TaSi2 (P6222): calculated and measured properties

Thermal expansion at 300 K: lab: 8.8 10⁻⁶/K (298 K); 8.9 10⁻⁶/K (hexagonal) | calculated: a learned potential, quasi-harmonic to first order, on a structure that the potential relaxed and DFT didn't 7 10⁻⁶/K
Heat capacity at 300 K: lab: 70.95 J/(mol K) (heat capacity, 300 K, sample contains 1.30 wt% C); 65.34 J/(mol K) (heat capacity, 298.15 K); 15.624 cal/(mol K) (heat capacity, 298 K) | calculated: a learned potential, quasi-harmonic to first order, at constant pressure, on a structure that the potential relaxed and DFT didn't 66 J/(K mol TaSi2)